DFT results

| formula | symmetry | system | method | remark | result |
|---|---|---|---|---|---|
| Na3BiO3 | I-43m | electrons | HSE06 + spin-orbit coupling | The electrons are so heavy that they may hop rather than move in bands, which the calculation assumes | thermopower at 600 K for a doping level of 1e+18 cm⁻³ -744 μV K⁻¹; thermopower at 600 K for a doping level of 1e+19 cm⁻³ -546 μV K⁻¹; thermopower at 600 K for a doping level of 1e+20 cm⁻³ -347 μV K⁻¹; thermopower at 600 K for a doping level of 1e+21 cm⁻³ -138 μV K⁻¹ |
| Ag-In compound Ag3In | I4/mmm | - | r²SCAN | - | Ag–Ag nearest-neighbor distance 2.94 Å; nearest-neighbour Ag–In distance 2.95 Å |